W₂Al₃Bi₃Se₁₃ (No. 149)
functional: HSE06+D3
unit cell volume: 958.4 Å³
number of formula units Z: 2

SnSi₃ (No. 51)
functional: WC
unit cell volume (8 atoms): 186.6 Å³
volume per atom: 23.32 Å³

CdAs₂ (No. 98)
functional: PET-OMAD-S (machine-learned potential)
unit cell volume: 297.4 Å³
number of formula units Z: 4

GaAl4Sb5 (Imm2)
functional: PET-OMAD-S (machine-learned potential)
unit cell volume: 580.4 Å³
number of formula units Z: 2

Mo₅Ge (No. 65)
functional: SevenNet-l3i5 (machine-learned potential)
unit cell volume (Z = 2): 187.9 Å³

PtFe₂Mo (No. 119)
functional: EAM (force field)
unit cell volume: 106.3 Å³
number of formula units Z: 2

K7TaO6 (R3)
functional: OFR2
unit cell volume (hexagonal axes): 736.6 Å³
number of formula units Z: 3

Ta₂CSeS (No. 156)
functional: r2SCAN+rVV10
unit cell volume (5 atoms): 82.40 Å³

PdNb₅ (No. 65)
functional: r²SCAN
unit cell volume: 208.9 Å³
number of formula units Z: 2
volume per atom: 17.41 Å³

CuSn₆TeSe (No. 174)
functional: SevenNet-l3i5 (machine-learned potential)
unit cell volume (Z = 1): 240.9 Å³

Ga₄Pd₂Cu₂Y₃ (No. 8)
functional: GGA-PBEsol
unit cell volume: 396.6 Å³
number of atoms in the cell: 22
volume per atom: 18.03 Å³

MgCoF₄ (No. 65)
functional: GGA-PBE
unit cell volume (Z = 2): 141.1 Å³

InAg₂Au (No. 139)
functional: r²SCAN
unit cell volume (8 atoms): 146.8 Å³
volume per atom: 18.36 Å³

CeLa₂Cs₂Se₆ (No. 12)
functional: r2SCAN+rVV10
unit cell volume: 829.2 Å³
number of atoms in the cell: 22

ScYTe (No. 129)
functional: PET-MAD-S 1.6 (machine-learned potential)
unit cell volume (Z = 2): 151.0 Å³

YLaSe₂ (No. 166)
functional: r²SCAN
unit cell volume (hexagonal axes, 12 atoms): 313.0 Å³

LaMnAl3 (Pm-3m)
functional: GGA-PBEsol
unit cell volume (5 atoms): 96.22 Å³

V5In (Cmmm)
functional: N12
unit cell volume (12 atoms): 170.3 Å³
volume per atom: 14.19 Å³

Pb₂BaI₆ (No. 189)
functional: r2SCAN+rVV10
unit cell volume: 343.5 Å³
number of atoms in the cell: 9

gittinsite (ZrCaSi₂O₇)
functional: GGA-PBEsol
unit cell volume: 272.5 Å³
number of formula units Z: 2
volume per atom: 12.39 Å³

CuTa₂CS₂ (No. 156)
functional: r²SCAN
unit cell volume (6 atoms): 87.49 Å³

Si4GeC3 (P-43m)
functional: GGA-PBEsol
unit cell volume (8 atoms): 101.5 Å³
volume per atom: 12.68 Å³

inverse Heusler CoFe₂Ge
functional: PET-OMat-S (machine-learned potential)
unit cell volume: 186.7 Å³
number of atoms in the cell: 16
volume per atom: 11.67 Å³

Na2Mn2AsP (P4mm)
functional: GGA-PBEsol
remark: not the ground state
unit cell volume (6 atoms): 101.1 Å³
volume per atom: 16.84 Å³